At the r2SCAN+rVV10 level, P4/mmm SrNb4O6(001) on Fm-3m HfO2(111) (remark: this method failed a lab check: work of separation) shows an interface separation energy of 1.16 J/m^2.

At the r²SCAN level, BaHCl [P4/nmm] shows an average Bader charge of Ba of 1.53 e, an average Bader charge of H of -0.70 e and an average Bader charge of Cl of -0.83 e.

According to HSE, N on O's site in hexagonal La2O3 [P-3m1] (remark: the host may rearrange around N_O(+7); N_O(+7) may not be converged) has a spin magnetic moment in the +7 charge state of 0 Bohr magnetons.

According to r2SCAN+U, cubic NaBaFeAmO<sub>6</sub> [F-43m] has a V<sub>zz</sub>(Na) of 0.099 ×10²¹ V/m², an asymmetry parameter of the electric field gradient at Na of 0.00, a Na quadrupolar coupling constant C<sub>Q</sub> (absolute value) of 0.250 MHz, a frequency of the uppermost Na NQR line of 0.125 MHz, a V<sub>zz</sub>(Ba) of 0.84 ×10²¹ V/m² and an asymmetry parameter of the electric field gradient at Ba of 0.00.

At the r2SCAN with spin–orbit coupling level, scheelite-type sodium bismuth double tungstate [I-4] shows a magnitude of the valence-band spin splitting of 53 meV and a spin splitting of the conduction band of 240 meV.

At the r2SCAN+U level, triclinic Mg<sub>9</sub>V<sub>10</sub>O<sub>24</sub> [P-1] shows an electron band mass of 5.60 mₑ.

According to r2SCAN+rVV10, tetragonal NaTl<sub>2</sub>InCl<sub>6</sub> [I4/m] has an E<sub>form</sub> of -1.53 eV atom⁻¹.

At the HSE level, a Nb<sub>Si</sub> center in amorphous O<sub>66.67</sub>Si<sub>33.33</sub> (mean of the individual site values) (remark: this method failed its lab check; a learned potential made the glass; HSE06 spreads holes too much in silica) shows an effective Hubbard correlation energy U of the defect in the 0 charge state of 2.13 eV.

At the HISS+SOC level, VMo2B2 [P4/mbm] shows an electronic DOS in a window of about ±0.2 eV centered on the Fermi energy of 0.297 states/eV per atom.

According to r²SCAN, cubic YIn<sub>7</sub> [Fm-3m] has a bulk modulus B of 50 GPa.

At the r²SCAN level, orthorhombic SrPd<sub>2</sub>Ge [Pnma] shows a Re(ε) at 633 nm of 4.2 and an absorptive part ε<sub>2</sub> of the complex permittivity for 633 nm light of 15.

According to r²SCAN, trigonal CsKTeO<sub>3</sub> [P-3m1] has a distance between the nearest tellurium and oxygen atoms of 1.86 angstrom, a distance between the nearest potassium and oxygen atoms of 2.73 angstrom and a distance between the nearest cesium and oxygen atoms of 3.29 angstrom.

According to r²SCAN, tetragonal LaRh<sub>2</sub>PtB [P4/mmm] has a plasma frequency of 2.55 eV, a root-mean-square Fermi velocity of 5.78 ×10⁵ m/s, a resistivity–mean free path product (ρλ) of 49.8 ×10⁻¹⁶ Ω m², a minimum plasma energy ħω_p of 2.14 eV, a largest principal plasma frequency of 2.73 eV and a resistivity × MFP along the best axis of 43.5 ×10⁻¹⁶ Ω m².

According to r²SCAN, monoclinic CuTaNbTe<sub>4</sub> [Pm] (remark: metallic, and in good metals electrons carry most of the heat) has a Pugh's ratio B/G of 1.89, a longitudinal sound velocity of 3.62 km/s, a transverse sound velocity of 2.02 km/s, an average sound velocity of 2.24 km/s, a Debye temperature (Θ<sub>D</sub>) of 229 K and a minimum phonon thermal conductivity of 0.50 W/(m K).

According to r²SCAN, hexagonal SrAg<sub>6</sub>In<sub>4</sub> [P-6] has an Ag 4d PDOS per atom integrated over occupied states of 9.8, a barycentre of the filled part of the Ag 4d band referenced to the Fermi energy of -5.13 eV, an In 5s PDOS per atom integrated over occupied states of 1.4, a barycentre of the filled part of the In 5s band referenced to the Fermi energy of -5.52 eV, an In 5p PDOS per atom integrated over occupied states of 2.5 and a barycentre of the filled part of the In 5p band referenced to the Fermi energy of -2.77 eV.

At the r2SCAN with HSE06 band edges level, a Eu<sub>Li</sub> center in trigonal lithium hexafluorohafnate [P-31m] shows an ε(2+/1+) − E<sub>v</sub> of 4.97 eV, an E<sub>c</sub> − ε(2+/1+) of 4.93 eV, an ε(1+/0) − E<sub>v</sub> of 8.75 eV, an E<sub>c</sub> − ε(1+/0) of 1.15 eV, an ε(0/1-) − E<sub>v</sub> of 9.21 eV and an E<sub>c</sub> − ε(0/1-) of 0.69 eV.

At the r2SCAN with spin–orbit coupling level, orthorhombic RaPb<sub>3</sub>Se<sub>4</sub> [Cmmm] shows a magnitude of the valence-band spin splitting of 0.00 meV, a spin-splitting coefficient α<sub>VB</sub> of 0.00 eV Å, a spin splitting of the conduction band of 0.00 meV and a spin-splitting parameter α of the conduction band of 0.00 eV Å.

At the PET-OMAD-S (machine-learned potential) level, a Si<sub>Al</sub> center in triclinic Ag<sub>2</sub>AlTeSe<sub>4</sub> [P1] (site fraction 1/4) shows a ΔE<sub>sub</sub> of 0.33 eV.

According to r2SCAN+rVV10, monoclinic Sb<sub>2</sub>XeF<sub>12</sub> [P2<sub>1</sub>] has a distance between the nearest antimony and fluorine atoms of 1.86 angstrom and a distance between the nearest xenon and fluorine atoms of 1.90 angstrom.

According to r²SCAN, the orthorhombic strontium tetraborate (010) surface [Pmn2<sub>1</sub>] (terminated by 2 O over 2 B and SrO) has a surface energy per unit area of 0.92 J/m^2.

At the r2SCAN with HSE06 band edges level, a N<sub>O</sub> center in tetragonal ScGeSbO<sub>6</sub> [P4<sub>2</sub>nm] (on the 4c site with fractional coordinates (0.18, 0.18, 0.49)) shows a no-phonon line energy for hole trapping by the defect in charge state -1 of 2.15 eV, a Franck–Condon shift for hole capture at charge -1 of 0.95 eV, an average phonon energy ⟨ħω⟩ for hole trapping at a defect of charge -1 of 61 meV, a S (Huang–Rhys, lower bound) for h⁺ capture at q = -1 of 15.6, a classical activation barrier to radiationless hole capture at a centre of charge -1 of 0.38 eV and a luminescence band maximum for radiative capture of a hole by the defect with charge -1 of 1.20 eV.

At the r²SCAN level, tetragonal ZrAsSe [P4/nmm] shows a mean imaginary part of the interband dielectric function from 800 to 2500 nm of 9.1.

According to r2SCAN+U with the gap of HSE06, with independent particles, monoclinic Cu<sub>2</sub>VO<sub>3</sub>(AsO<sub>4</sub>) [Cc] has an extinction coefficient κ of the film at a wavelength of 365 nm of 0.00 and a n<sub>film</sub>(365 nm) of 2.17.

According to r2SCAN+rVV10, F-43m AlAs(100) on I-42d ZnSnAs2(100), fit 3 has a d<sub>min</sub> across the interface of 2.42 angstrom.

According to r²SCAN, rhombohedral Hf<sub>3</sub>TiN<sub>4</sub> [R-3m] has a spectral width of the transparent region above the lowest plasmon frequency of 0.00 eV, a hyperbolic bandwidth of 0.00 eV, a C* (CIE L*C*h) of 12, a CIELAB L* of 95, a CIE a* of -1 and a b* component in CIE L*a*b* color space of 12.

According to r²SCAN, monoclinic Pd<sub>2</sub>As<sub>2</sub>O<sub>7</sub> [C2/m] has an electron effective mass m<sub>n</sub>* (density of states) of 4.4 mₑ, a N<sub>C</sub> (300 K) of 2.3e+20 per cm³, an energy offset of the second conduction band from the first of 0.95 eV, a m<sub>h</sub>* of 4.9 mₑ, a hole density-of-states effective mass of 4.6 mₑ and an effective density of states at the valence band edge at 300 K of 2.5e+20 per cm³.

At the r²SCAN level, monoclinic Ag<sub>8</sub>In<sub>2</sub>Sn [C2/m] shows a CIELAB lightness L* of 89, a CIELAB a* of 0.00, a b* coordinate in CIELAB colour space of 4 and a chroma C* of 4.

At the r2SCAN+rVV10 level, orthorhombic CaSn<sub>2</sub>O<sub>3</sub> [Pnma] shows a b-axis hole mass m<sub>h</sub>,b of 0.53 mₑ, a hole effective mass along [001] of 2.2 mₑ and a hole effective mass along the a axis of 3.3 mₑ.

According to r²SCAN, pyrite-type MgSe2 [Pa-3] has a Pugh's ratio B/G of 1.63, a longitudinal sound velocity of 4.73 km/s, a transverse sound velocity of 2.74 km/s, an average sound velocity of 3.05 km/s, a Debye temperature (Θ<sub>D</sub>) of 321 K and a minimum phonon thermal conductivity of 0.71 W/(m K).

At the r²SCAN level, tetragonal Mg<sub>2</sub>Ag<sub>9</sub>In [P4/mmm] shows a reflectivity (450 nm) of 59 %, a reflectivity (550 nm) of 74 %, a reflectivity (633 nm) of 88 % and a reflectivity (650 nm) of 90 %.

At the r2SCAN+rVV10 with HSE06 band edges level, monoclinic Cu<sub>2</sub>HgSiTe<sub>3</sub>S [Cm] shows a p-type pinning level above the valence band edge of -0.23 eV and an n-type doping limit below the CBM of 0.38 eV.

According to r²SCAN, EuPt4Ge12 [Im-3] has a G-modulus of 17 GPa and an E-modulus of 50 GPa.